CrRh (space group R-3m) was studied in RPA@PBEsol (remark: not the ground state; doubtful: it includes the strain energy of another functional's geometry), where its relative energy E_rel (reference: Pmma structure) equals 135.4 meV atom⁻¹.